Computed values

Ba2BiNbO6 (R-3) by r²SCAN → in-plane (ab) electron effective mass 0.64 m₀, electron effective mass along c 0.61 m₀
Ba3La2(CO3)5F2 (C2/m) by r²SCAN → electron mass parallel to the b-axis 30 m₀